First-principles data

SrBa5Se2Te4 (space group C2/m, #12) | DFT (r2SCAN) | unit cell volume (24 atoms) 974.7 Å³
ZnAuIrZr (space group I-4m2, #119) | HSE12s+SOC | unit cell volume (Z = 2) 130.5 Å³ | volume per atom 16.31 Å³
MoW3 (space group R-3m, #166) | PET-OMat-S (machine-learned potential) | unit cell volume (hexagonal axes) 192.9 Å³ | number of formula units Z 3
InLuF6 (space group R-3, #148) | DFT (r2SCAN) | unit cell volume (hexagonal axes, Z = 3) 414.7 Å³ | volume per atom 17.28 Å³